Compound & Space group & Case & Method & Remark & ΔHf [eV atom⁻¹] \\
\hline
PbFe12O19 & P63/mmc & - & MS2 & - & -1.37 \\
NbZr2 & P6/mmm & - & HSE06 & - & 0.20 \\
Ca4RhAu2 & R-3m & - & r2SCAN & - & -0.61 \\
ZrPd6Ga & P4/mmm & - & r2SCAN & - & -0.69 \\
Cs3TaSb8 & C2 & - & r2SCAN & - & -0.34 \\
MgVCo2 & P4/mmm & - & r2SCAN & - & -0.04 \\
PaIr3B2 & P6/mmm & - & r2SCAN & - & -0.71 \\
CaSn2O5 & C2/c & - & r2SCAN & - & -2.16 \\
Ti4AuZn3 & P4/mmm & - & r2SCAN & - & -0.26 \\
YFe2AsN & Cmcm & - & r2SCAN & - & -0.80 \\
tetragonal Heusler Rh2FeSn & - & on the r2SCAN structure & RPA & from white Sn & -0.45 \\
antiperovskite Sr3SnO & Pm-3m & - & r²SCAN+rVV10 & - & -1.74 \\
Cs2ThTe3 & C2/m & - & r²SCAN+rVV10 & - & -1.47 \\
YScMnNiIr & P21/m & - & r2SCAN & - & -0.60 \\
CsAuBi2 & P2/m & - & r²SCAN+rVV10 & - & -0.31 \\
Li6TiSi & Cmcm & - & r2SCAN & - & -0.12 \\